Simulation summary

Co5 Fe1 Lu1 P4 (Amm2) | r²SCAN | unit-cell volume: 252.6 Å³ | number of atoms in the cell: 22 | volume per atom: 11.48 Å³
Cu1 I1 Mn1 Se1 (P4/nmm) | r²SCAN | unit-cell volume: 211.9 Å³ | number of atoms in the cell: 8 | volume per atom: 26.49 Å³
Hg3 Pd4 Ta2 (C2/m) | GGA-PBEsol | unit-cell volume: 301.2 Å³ | number of formula units Z: 2
Al5Ga3P6Sb2 (Cm) | GFN1-xTB (tight binding) | unit-cell volume: 722.0 Å³ | number of atoms in the cell: 32 | volume per atom: 22.56 Å³
Hg3 Mg1 Te5 Zn1 (R3m) | GGA-PBEsol | unit-cell volume (hexagonal axes): 988.4 Å³ | number of formula units Z: 3
Al1 Ba4 Fe1 Nb2 O12 (Amm2) | GGA-PBE | unit-cell volume: 542.8 Å³ | number of formula units Z: 2
Ga3 O6 Sc1 (Cm) | MACE-MPA-0 (machine-learned potential) | unit-cell volume: 218.8 Å³ | number of atoms in the cell: 20 | volume per atom: 10.94 Å³
RbBr3 (I4/mcm) | r²SCAN+rVV10 | unit-cell volume: 571.4 Å³ | number of formula units Z: 4 | volume per atom: 35.71 Å³
Al2 Cr1 O6 V1 (R3) | r²SCAN+U | unit-cell volume (hexagonal axes): 277.2 Å³ | number of formula units Z: 3 | volume per atom: 9.240 Å³
TaCu (Pm-3m) | LDA | unit-cell volume: 28.49 Å³ | number of formula units Z: 1
Co1 Mo1 Rh1 Ru1 (Pmm2) | GGA-PBEsol | unit-cell volume (Z = 2): 103.8 Å³
AlB2-type TiB₂ | PBEsol, at 300 K with vibrations, on the crystal relaxed again in that | unit-cell volume: 25.38 Å³ | number of atoms in the cell: 3